Computed values

Compound	Symmetry	Method	Result
yttrium scandium zinc carbide Y2ScZnC	P4/mmm	r²SCAN	unit cell volume (Z = 1) 107.6 Å³
PbGeO3	Pm-3m	GGA-PBEsol	unit cell volume 56.67 Å³; number of formula units Z 1
CsCl-type CsI	Pm-3m	optB86b-vdW	unit cell volume (Z = 1) 92.78 Å³; volume per atom 46.39 Å³
Ca-Ir-Au compound Ca3Ir2Au	P4/mmm	HSE06	cell volume V 125.0 Å³; number of formula units Z 1; volume per atom 20.84 Å³